First-principles data

Formula & Space group & Case & Theory & Remark & Result & measured \\
\hline
monoclinic Ge$_2$Mn$_2$O$_7$ & C2/m & - & r2SCAN+U & elastically unstable & stiffness matrix element C$_{11}$ 282 GPa; stiffness matrix element C$_{12}$ 108 GPa; stiffness matrix element C$_{13}$ 123 GPa; stiffness matrix element C$_{22}$ 154 GPa; stiffness matrix element C$_{23}$ 93.3 GPa; stiffness matrix element C$_{33}$ 209 GPa & - \\
Sr6BiAl(BO3)6 & R-3 & neutral B vacancy, B-rich & r2SCAN meta-GGA & - & defect formation enthalpy ΔH$_f$ 8.66 eV & - \\
monoclinic ordered MoAs$_{1.5}$P$_{0.5}$ & Cm & - & r2SCAN meta-GGA & - & interband contribution to ε$_2$ at 3 eV 20; interband contribution to ε$_2$ at 5 eV 20 & - \\
La4COS2 & P2/m & - & r2SCAN meta-GGA & - & unscreened Drude plasma energy 3.63 eV; lowest principal unscreened plasma frequency 3.47 eV; lowest plasmon frequency 11.86 eV; absorptance averaged over the solar spectrum in the opaque limit 60 %; visible transmittance T$_{vis}$ at a film thickness of 10 nm 70 %; energy width ΔE of the hyperbolic window 0.00 eV & - \\
orthorhombic Ta$_{13}$W$_3$(011) surface & Amm2 & - & r2SCAN+rVV10 & - & surface formation energy 3.17 J/m^2 & - \\
tetragonal HfRu$_5$Sc$_4$ & P4/mmm & - & r2SCAN meta-GGA & - & V$_{zz}$(Hf) 1.34 ×10²¹ V/m²; Hf-site field-gradient asymmetry parameter 0.00; magnitude of e²qQ/h at the Hf site 109 MHz; highest Hf NQR frequency 23.3 MHz & - \\
Al0.6875Ga0.3125As0.6875P0.3125/AlAs0.5625P0.4375 on GaAs0.375P0.625(001) & - & - & HSE06+SOC & - & ΔE$_c$ (second layer relative to the first layer) -0.180 eV; ΔE$_v$ (first layer relative to the second layer) 0.267 eV; calculated energy gap of the first layer 1.855 eV; calculated energy gap of the second layer 1.942 eV & - \\
orthorhombic Ga$_6$PdRu$_5$ & Immm & - & r2SCAN+rVV10+SOC & - & electronic density of states near the Fermi level (within about 0.4 eV) 0.607 states/eV per atom & - \\
KLi2AsSe4 & I-42m & Si on As's site, in the growth that favours it most & r2SCAN+rVV10 with HSE06 band edges & further charges may be stable & charge-state +1 formation energy (E$_F$ at the VB maximum) 0.58 eV; charge-state 0 formation energy (E$_F$ at the VB maximum) 0.53 eV; charge-state -1 formation energy (E$_F$ at the VB maximum) 1.44 eV & - \\
FeCuGe & P4/nmm & - & r2SCAN meta-GGA & - & local magnetic moment on Fe 2.55 Bohr magnetons; local magnetic moment on Ge -0.08 Bohr magnetons & - \\
monoclinic Bi$_{10}$Mo$_3$O$_{24}$ & C2 & - & r2SCAN+SOC & - & r2SCAN band gap with spin-orbit coupling 2.91 eV & - \\
monoclinic dipotassium peroxide (KO) & C2/m & - & r2SCAN meta-GGA & - & lowest zone-center optical phonon frequency (negative if imaginary) 52.30 cm^-1; mean clamped-ion dielectric constant 2.442; n$_∞$ (orientational average) 1.563 & - \\
YCr$_x$Mn$_{1-x}$O$_3$ (x = 0.75) & Pnma & chemically disordered alloy & r2SCAN+U & - & average first-neighbour Cr–O interatomic distance 1.99 angstrom; average first-neighbour Mn–O interatomic distance 2.01 angstrom & - \\
fcc nickel & - & uniaxially strained by -0.75% along [111] & OFR2 & - & net magnetic moment μ 0.67 μ_B/atom & unstrained Ni (Fm-3m): saturation moment per atom 0.6 μB (bulk) \\
R-3c AlF3(11-20) on P21/c HfO2(10-1) & - & - & r2SCAN+rVV10 & - & ideal work of separation 1.74 J/m^2; shortest nearest-neighbour distance across the interface 1.78 angstrom; interfacial dipole 2.03 eV & - \\
monoclinic MgO$_7$P$_2$Sn & P2$_1$/c & - & r2SCAN meta-GGA & - & V$_{zz}$(Mg) 1.55 ×10²¹ V/m²; Mg-site field-gradient asymmetry parameter 0.28; magnitude of e²qQ/h at the Mg site 7.46 MHz; highest Mg NQR frequency 2.21 MHz; V$_{zz}$(Sn) -20.1 ×10²¹ V/m²; Sn-site field-gradient asymmetry parameter 0.27 & - \\
orthorhombic As$_2$CdSr$_2$ & Cmc2$_1$ & temperature: 300 K & r2SCAN+rVV10 & - & lattice thermal conductivity 2.0 W/mK; lattice contribution to thermal conductivity in the isotopically pure limit 2.0 W/mK; phonon thermal conductivity κ$_{ph}$ in grains of size 100 nm 1.4 W/mK; lattice thermal diffusivity α$_L$ 1.4 mm²/s; volumetric specific heat at constant volume 1.41 MJ/(m³ K); anharmonic linewidth/frequency (heat-capacity-weighted, %) 1.8 & - \\
monoclinic cesium hydroselenate (CsHSeO$_4$) & P2$_1$/c & hole transport & r2SCAN+SOC & The holes are so heavy that they may hop rather than move in bands, which the calculation assumes & peak thermoelectric power factor per relaxation time at 300 K 3.4 ×10¹⁰ W/(m K² s); peak thermoelectric power factor per relaxation time at 600 K 3.2 ×10¹⁰ W/(m K² s); peak thermoelectric power factor per relaxation time at 900 K 2.8 ×10¹⁰ W/(m K² s) & - \\
monoclinic C$_{12}$H$_{13}$Br$_2$OP & Cc & - & r2SCAN+rVV10 & - & conduction-band effective mass 6.60 m_0 & - \\
tetragonal AlCu$_2$InSe$_4$ & I$\bar{4}$ & - & r2SCAN meta-GGA & - & static dielectric constant ε$_0$ 11.0 & - \\
trigonal OTi$_6$ & P$\bar{3}$1m & uniaxially strained by +2% along [11$\bar{2}$0] & CHGNet 0.3.0 (machine-learned potential) & - & lowest zone-center optical phonon frequency (negative if imaginary) -102.4 cm^-1 & - \\
monoclinic F$_{16}$Ge$_7$ & Cc & - & r2SCAN+rVV10 & - & effective mass of holes at 2° to the c-axis 3.2 m_0; m* of holes at 2° from the normal to (100) 25 m_0 & - \\
orthorhombic PtTa$_3$ & Cmmm & at p = 8 GPa & MGGAC & - & electronic density of states near the Fermi level (within about 0.2 eV) 0.890 states/eV per atom; average electron speed at the Fermi level 4.165 10⁵ m/s & - \\
rhombohedral LiMoO$_2$ & R$\bar{3}$m & - & r2SCAN+U & - & 4d orbital population per Mo atom (occupied states) 4.2; VBM-referenced center of mass of the occupied Mo 4d partial DOS -3.09 eV; 2p orbital population per O atom (occupied states) 5.1; VBM-referenced center of mass of the occupied O 2p partial DOS -4.05 eV & - \\